DFT results

Within DFT (PBEsol), Co<sub>2</sub>Ru<sub>3</sub>W in No. 187 is found to have a polycrystalline shear wave velocity of 3.262 km s⁻¹ and a Debye characteristic temperature from elastic data of 462.7 K.
K<sub>4</sub>Mg<sub>2</sub>SiSn in No. 38 was studied in r2SCAN meta-GGA, where its polycrystalline shear wave velocity equals 2.141 km s⁻¹ and its Debye characteristic temperature from elastic data equals 212.8 K.
Within DFT (PBEsol), CdCs<sub>2</sub>O<sub>4</sub>Pb in No. 10 is found to have a polycrystalline shear wave velocity of 2.104 km s⁻¹ and a Debye characteristic temperature from elastic data of 269.3 K.
Hf<sub>3</sub>In<sub>2</sub>Ir<sub>6</sub>Mg in No. 71 was studied in PET-OMat-S (machine-learned potential), where its polycrystalline shear wave velocity equals 2.369 km s⁻¹ and its Debye characteristic temperature from elastic data equals 306.9 K.
Within DFT (PBEsol), Ag<sub>5</sub>Ba<sub>2</sub>BiSe<sub>6</sub> in No. 12 is found to have a polycrystalline shear wave velocity of 1.639 km s⁻¹ and a Debye characteristic temperature from elastic data of 187.4 K.
Within Stillinger-Weber (force field), ZnHg3S2Se2 in C2 is found to have a polycrystalline shear wave velocity of 1.804 km s⁻¹ and a Debye characteristic temperature from elastic data of 205.5 K.
Within DFT (PBEsol), Li<sub>2</sub>NbO<sub>6</sub>Ta in No. 38 is found to have a polycrystalline shear wave velocity of 2.010 km s⁻¹ and a Debye characteristic temperature from elastic data of 281.0 K.
AgCu<sub>2</sub>FrSe<sub>2</sub> in No. 12 was studied in DFT (PBEsol), where its polycrystalline shear wave velocity equals 1.227 km s⁻¹ and its Debye characteristic temperature from elastic data equals 130.1 K.